First-principles data

Within r2SCAN, MgV4Ir5 (P4/mmm, tetragonal) is found to have a ΔE_hull of 40 meV/atom, a cohesive energy of the solid of 6.14 eV per atom, an electronic DOS g(EF) of 0.68 per eV per atom, a bare Sommerfeld coefficient of 15.9 mJ/(mol K²), a D_calc of 14.06 g/cm^3 and a formation enthalpy with spin-orbit coupling of -0.537 eV per atom. NaAuP (C2/m) was studied in r2SCAN, where its ΔE_hull equals 38 meV/atom, its cohesive energy of the solid equals 3.05 eV per atom, its electronic DOS g(EF) equals 0.05 per eV per atom, its bare Sommerfeld coefficient equals 0.36 mJ/(mol K²), its D_calc equals 6.43 g/cm^3 and its formation enthalpy with spin-orbit coupling equals -0.421 eV per atom. Within r2SCAN, Ta3Nb4W2 (C2/m) is found to have a ΔE_hull of 22 meV/atom, a cohesive energy of the solid of 7.31 eV per atom, an electronic DOS g(EF) of 1.04 per eV per atom, a bare Sommerfeld coefficient of 21.96 mJ/(mol K²), a D_calc of 13.55 g/cm^3 and a formation enthalpy with spin-orbit coupling of -0.026 eV per atom. Within r²SCAN+rVV10, C18H8N5S2 (P21/m, monoclinic) is found to have a ΔE_hull of 371 meV/atom, a cohesive energy of the solid of 5.45 eV per atom, an electronic DOS g(EF) of 0.12 per eV per atom, a bare Sommerfeld coefficient of 8.9 mJ/(mol K²) and a D_calc of 1.62 g/cm^3. YAuSi (P63/mmc, hexagonal) was studied in r2SCAN, where its ΔE_hull equals 0.0 meV/atom, its cohesive energy of the solid equals 4.99 eV per atom, its electronic DOS g(EF) equals 0.44 per eV per atom, its bare Sommerfeld coefficient equals 3.09 mJ/(mol K²), its D_calc equals 8.40 g/cm^3 and its formation enthalpy with spin-orbit coupling equals -0.951 eV per atom. Cu3Al:Zn (4 Zn_Cu per 18 Cu sites) was studied in r2SCAN, where its volume change vs. the unreacted elements equals -4.50 %, its formation energy (E_form) equals -0.1889 eV/atom and its energy relative to the lowest-energy decomposition products equals 0.0134 eV/atom. Within r2SCAN, Hf4NiCuP2 (Pm, monoclinic) is found to have a cohesive energy of the solid of 6.04 eV per atom, an electronic DOS g(EF) of 0.62 per eV per atom, a bare Sommerfeld coefficient of 11.68 mJ/(mol K²), a D_calc of 11.47 g/cm^3 and a formation enthalpy with spin-orbit coupling of -0.949 eV per atom. amorphous Co–Ta–B alloy (77 at.% Co, 5 at.% Ta and 18 at.% B) was studied in r2SCAN (remark: a learned potential made the glass), where its vibrational entropy (300 K) equals 3.18 k_B per atom and its ZPE equals 46.5 meV/atom. LiPd2Tl (I4/mmm, tetragonal) was studied in r2SCAN, where its ΔE_hull equals 0.0 meV/atom, its cohesive energy of the solid equals 3.38 eV per atom, its electronic DOS g(EF) equals 0.23 per eV per atom, its bare Sommerfeld coefficient equals 2.20 mJ/(mol K²), its D_calc equals 10.91 g/cm^3 and its formation enthalpy with spin-orbit coupling equals -0.425 eV per atom. Within r2SCAN, InSn4Bi (C2/m) is found to have a ΔE_hull of 204 meV/atom, a cohesive energy of the solid of 2.78 eV per atom, an electronic DOS g(EF) of 0.49 per eV per atom, a bare Sommerfeld coefficient of 6.90 mJ/(mol K²), a D_calc of 7.67 g/cm^3 and a formation enthalpy with spin-orbit coupling of 0.170 eV per atom. Y2Rh4Ge3 (Cmce, orthorhombic) was studied in r2SCAN, where its ΔE_hull equals 65 meV/atom, its cohesive energy of the solid equals 5.53 eV per atom, its electronic DOS g(EF) equals 0.45 per eV per atom, its bare Sommerfeld coefficient equals 9.54 mJ/(mol K²) and its D_calc equals 8.80 g/cm^3. Within r2SCAN, Cu2O(AsO4) (Pnnm, orthorhombic) is found to have a ΔE_hull of 43 meV/atom, a cohesive energy of the solid of 4.04 eV per atom, an electronic DOS g(EF) of 0.33 per eV per atom, a bare Sommerfeld coefficient of 6.24 mJ/(mol K²) and a D_calc of 4.59 g/cm^3. Within r²SCAN+rVV10, ordered Ga0.75Al0.25Sb (P-43m, cubic) is found to have a molar heat capacity at constant volume at 50 K of 17.4 J/(mol K), a molar heat capacity at constant volume at 100 K of 32.4 J/(mol K), a molar heat capacity at constant volume at 200 K of 43.8 J/(mol K), a molar heat capacity at constant volume at 298 K of 46.8 J/(mol K), a molar heat capacity at constant volume at 600 K of 49.2 J/(mol K) and a molar heat capacity at constant volume at 1000 K of 49.6 J/(mol K). Ba2CuSe3 (Immm, orthorhombic) was studied in PBEsol+DMFT, where its electronic heat capacity coefficient equals 1.962 mJ/(mol K²). Y3Rh4Si4 (Immm, orthorhombic) was studied in r2SCAN, where its ΔE_hull equals 20 meV/atom, its cohesive energy of the solid equals 5.93 eV per atom, its electronic DOS g(EF) equals 0.46 per eV per atom, its bare Sommerfeld coefficient equals 11.9 mJ/(mol K²) and its D_calc equals 6.66 g/cm^3. Within r2SCAN, TiCu4In (F-43m, cubic) is found to have a ΔE_hull of 20 meV/atom, a cohesive energy of the solid of 3.86 eV per atom, an electronic DOS g(EF) of 0.54 per eV per atom, a bare Sommerfeld coefficient of 7.68 mJ/(mol K²) and a D_calc of 8.34 g/cm^3.